DFT results

| Formula | Symmetry | Theory | Remark | Result |
|---|---|---|---|---|
| Cmcm SrSn(001) on I-42m NiSi3P4(101) | - | r2SCAN+rVV10 with HSE06 band edges | this method failed a lab check: a barrier's change between two metals on one substrate | n-type SBH 0.597 eV; p-type SBH 0.315 eV |
| Sr2RhAs2 | C2/m | r2SCAN+rVV10 | - | plasma energy ħω_p 2.92 eV; root-mean-square Fermi velocity 3.92 ×10⁵ m/s; ρ·λ 24.5 ×10⁻¹⁶ Ω m²; ωp,min 1.48 eV; largest principal plasma frequency 4.38 eV; ρλ along the most favorable axis 11.5 ×10⁻¹⁶ Ω m² |